MnFe2Ni2 (P4/mmm) was studied in MEAM (force field) (remark: doubtful: it relaxed to a cell whose proportions differ from the given one's by over 8%), where its volume of the conventional unit cell (10 atoms) equals 116.6 Å³.

Within GGA-PBEsol, In2SbAs (P-4m2, No. 115) is found to have a unit cell volume of 125.6 Å³ and a number of formula units Z of 1.

indium yttrium aluminum nitride (In2Y3Al3N8) (Pm, No. 6) was studied in PET-OMat-S+D3(BJ) (machine-learned potential), where its unit cell volume equals 224.2 Å³ and its number of atoms in the cell equals 16.

Hf2SSe3 (P3m1, No. 156) was studied in PET-OMat-S+D3(BJ) (machine-learned potential), where its volume of the conventional unit cell equals 141.6 Å³ and its number of formula units Z equals 1.

the Ti-Cu-Al compound Ti3Cu4Al2 (P-3m1, No. 164) was studied in GGA-PBEsol, where its volume of the conventional unit cell (Z = 1) equals 123.1 Å³.

Within r2SCAN+SOC, lanthanum nickel copper silicide (LaNiCuSi2) (I-4m2, No. 119) is found to have a unit-cell volume (10 atoms) of 166.1 Å³ and a volume per atom of 16.61 Å³.

Within BLYP, BIBO (BiB3O6) (remark: it relaxed far from the starting structure) is found to have a unit cell volume (20 atoms) of 259.6 Å³.

Within r2SCAN+U, Ti2GeO5 (P2_1/c, No. 14) is found to have a cell volume of 413.4 Å³, a number of atoms in the cell of 32 and a volume per atom of 12.92 Å³.

L12 Ru3Nb (Pm-3m, No. 221) was studied in r2SCAN+rVV10, where its conventional cell volume (Z = 1) equals 57.78 Å³.

Within mBEEF, La2Al (Pnma) is found to have a volume of the unit cell (Z = 4) of 360.7 Å³.

the In-Sn compound InSn2 (P2_1, No. 4) was studied in GGA-PBE, where its volume of the unit cell (Z = 4) equals 339.6 Å³.

Within r2SCAN0, beta-B2O3 is found to have a cell volume (20 atoms) of 146.2 Å³ and a volume per atom of 7.310 Å³.